Nb4Pd (Fmmm) | vdW-DF3-opt2 | cell volume V (20 atoms): 341.9 Å³ | volume per atom: 17.09 Å³
Au<sub>2</sub>PdSe (Cmcm, No. 63) | DFT-r2SCAN | conventional cell volume (Z = 4): 295.7 Å³
HfCo<sub>2</sub>Si<sub>2</sub> (I4/mmm, No. 139) | DFT-PBEsol | unit-cell volume (10 atoms): 130.7 Å³ | volume per atom: 13.07 Å³
Ca3Ni2O7 (Cmc21) | DFT-r2SCAN | unit-cell volume: 518.9 Å³ | number of formula units Z: 4 | volume per atom: 10.81 Å³
AlLiF<sub>4</sub> (Cmmm, No. 65) | DFT-PBEsol | cell volume V: 119.7 Å³ | number of atoms in the cell: 12
ZnCaOS (P6<sub>3</sub>mc, No. 186) | rVV10 | volume of the unit cell (8 atoms): 141.6 Å³
InBr (Cmcm, No. 63) | PET-OMat-S (machine-learned potential) | unit-cell volume: 272.9 Å³ | number of atoms in the cell: 8 | volume per atom: 34.11 Å³
W<sub>2</sub>Ta<sub>5</sub> (R-3m, No. 166) | EAM (force field) | cell volume V (hexagonal axes, 21 atoms): 363.6 Å³ | volume per atom: 17.31 Å³
SrZnPt2Sn (I-4m2) | SCAN | volume of the conventional unit cell: 208.3 Å³ | number of formula units Z: 2 | volume per atom: 20.83 Å³
Mn<sub>4</sub>Li<sub>2</sub>N<sub>3</sub> (P2<sub>1</sub>/c, No. 14) | DFT-r2SCAN | cell volume V (Z = 2): 194.4 Å³
ordered Sr<sub>0.5</sub>Ca<sub>0.5</sub>PdO<sub>3</sub> (Amm2, No. 38) | DFT-r2SCAN | cell volume V (20 atoms): 236.0 Å³ | volume per atom: 11.80 Å³
YAg2 (I4/mmm) | DFT-r2SCAN | unit cell volume: 127.4 Å³ | number of formula units Z: 2
SnPbS<sub>2</sub> (R-3m, No. 166) | CHGNet 0.3.0 (machine-learned potential) | unit cell volume (hexagonal axes): 313.2 Å³ | number of formula units Z: 3
PaCu<sub>3</sub>Se<sub>4</sub> (P-43m, No. 215) | DFT-r2SCAN | volume of the unit cell: 202.5 Å³ | number of formula units Z: 1
ZnCdNi (Imma, No. 74) | r2SCAN+rVV10 | unit-cell volume (Z = 4): 171.1 Å³
Pb4Hf3TeO13 (R3m) | DFT-r2SCAN | conventional cell volume (hexagonal axes, Z = 3): 918.5 Å³